Computed values

YSr2TlBr8 (P2/m)
functional: r²SCAN+rVV10
energy of formation: -2.0 eV per atom

Sn15HfS32 (R-3m)
functional: r²SCANh
energy of formation: -0.6 eV per atom

SrLiAs (P-6m2)
functional: optB88-vdW
energy of formation: -1.0 eV per atom

BaSrPb6 (R-3m)
functional: r2SCAN
energy of formation: -0.5 eV per atom

Heusler AlVNi2
functional: r2SCAN
energy of formation: -0.4 eV per atom

Sc2YGe (P4_2/n)
functional: r2SCAN
energy of formation: -0.6 eV per atom

Nb3Te3S (P6_3/m), disordered solid solution
functional: r²SCAN+rVV10
energy of formation: -0.7 eV per atom

GaBe2KF8 (C2/m)
functional: r2SCAN
energy of formation: -3.2 eV per atom

In2Cd2Pt3 (R-3m)
functional: r2SCAN
energy of formation: -0.5 eV per atom

U4PSe3 (P2/m)
functional: r2SCAN
energy of formation: -1.5 eV per atom

SnCdRb2Te4 (I-42m)
functional: r²SCAN+rVV10
energy of formation: -0.8 eV per atom

GaInZn2Ti2 (P-6m2)
functional: HSE06
remark: doubtful: it includes the strain energy of another functional's geometry
energy of formation: -0.2 eV per atom

AuYO2 (R-3m)
functional: r2SCAN
energy of formation: -2.4 eV per atom

CrTcOF5 (Pc)
functional: r²SCAN+U
energy of formation: -2.6 eV per atom

rhenium trioxyfluoride (P2/c)
functional: r²SCAN+rVV10
energy of formation: -1.9 eV per atom

Pa2RhTl3Se6 (C2/m)
functional: r²SCAN+rVV10
energy of formation: -1.0 eV per atom

BiSr2 (I4/mmm)
functional: r2SCAN
energy of formation: -0.9 eV per atom

AuB4 (R-3m)
functional: PBEsol
energy of formation: 0.5 eV per atom

Cs6Br5Cl (P-62m)
functional: r2SCAN
energy of formation: -2.1 eV per atom

Ru4Fe4Ir (I4/mmm)
functional: HSE06
remark: doubtful: it includes the strain energy of another functional's geometry
energy of formation: 0.2 eV per atom

CuSiAsS (R3m)
functional: LDA
energy of formation: -0.3 eV per atom

NbPd4Cu5 (P-1)
functional: r2SCAN
energy of formation: -0.1 eV per atom

Mn15Si26 (I-42d)
functional: RPBE
energy of formation: -0.4 eV per atom

Ti2ZrBa3O9 (P-3m1)
functional: r2SCAN
energy of formation: -3.5 eV per atom